G0W0 from r2SCAN (with r2SCAN's spin-orbit coupling added) gives Ca3 Ge1 S1 Se3 (space group Pmn2$_{1}$, no. 31) a smallest direct bandgap in single-shot GW (G₀W₀) with spin–orbit effects of 1.47 eV and a calculated ΔE$_{g}$ (direct minus fundamental, SOC-corrected G0W0) of 0.01 eV.